CuSiF6·4H2O [#14] was studied in r2SCAN+U+rVV10, where its mean Bader basin volume (Cu) equals 9.1 Å³, its mean Bader basin volume (H) equals 1.8 Å³, its mean Bader basin volume (Si) equals 2.3 Å³, its mean Bader basin volume (O) equals 15.6 Å³ and its mean Bader basin volume (F) equals 13.9 Å³. Within r2SCAN+rVV10, SmDyNCl3 [C2/m] is found to have a mean Bader basin volume (Sm) of 17.0 Å³, a mean Bader basin volume (Dy) of 15.0 Å³, a mean Bader basin volume (N) of 17.0 Å³ and a mean Bader basin volume (Cl) of 29.0 Å³. Within r²SCAN, La2PtAl3 [#166] is found to have a mean Bader basin volume (La) of 22.2 Å³, a mean Bader basin volume (Pt) of 30.0 Å³ and a mean Bader basin volume (Al) of 17.6 Å³. Within r²SCAN, YNi2As2 [#139] is found to have a mean Bader basin volume (Y) of 15.2 Å³, a mean Bader basin volume (Ni) of 12.8 Å³ and a mean Bader basin volume (As) of 19.3 Å³. Within r²SCAN, RbGd(SeO4)2 [#12] is found to have a mean Bader basin volume (Rb) of 28.0 Å³, a mean Bader basin volume (Gd) of 15.0 Å³, a mean Bader basin volume (Se) of 8.6 Å³ and a mean Bader basin volume (O) of 18.7 Å³. Within r²SCAN, Ba7Cu3H17 [#159] is found to have a mean Bader basin volume (Ba) of 28.3 Å³, a mean Bader basin volume (Cu) of 16.0 Å³ and a mean Bader basin volume (H) of 11.8 Å³. Within r²SCAN, ScZrCS [#187] is found to have a mean Bader basin volume (Sc) of 9.8 Å³, a mean Bader basin volume (Zr) of 12.6 Å³, a mean Bader basin volume (C) of 16.6 Å³ and a mean Bader basin volume (S) of 22.5 Å³. Within r2SCAN+U, Li4Co3V(PO4)4 [#6] is found to have a mean Bader basin volume (Li) of 3.1 Å³, a mean Bader basin volume (Co) of 9.7 Å³, a mean Bader basin volume (V) of 10.5 Å³, a mean Bader basin volume (P) of 2.8 Å³ and a mean Bader basin volume (O) of 13.9 Å³. Pt12Ga3Sb [#123] was studied in r²SCAN, where its mean Bader basin volume (Pt) equals 16.6 Å³, its mean Bader basin volume (Ga) equals 10.3 Å³ and its mean Bader basin volume (Sb) equals 14.7 Å³. KCeHgCl6 [#163] was studied in r2SCAN+rVV10, where its mean Bader basin volume (K) equals 21.7 Å³, its mean Bader basin volume (Ce) equals 20.1 Å³, its mean Bader basin volume (Hg) equals 19.8 Å³ and its mean Bader basin volume (Cl) equals 35.2 Å³. PbBrF [P4/nmm] was studied in r²SCAN, where its mean Bader basin volume (Pb) equals 21.6 Å³, its mean Bader basin volume (Br) equals 32.8 Å³ and its mean Bader basin volume (F) equals 13.2 Å³. CrFe4Rh5 [#123] was studied in r²SCAN, where its mean Bader basin volume (Cr) equals 10.2 Å³, its mean Bader basin volume (Fe) equals 10.3 Å³ and its mean Bader basin volume (Rh) equals 16.7 Å³.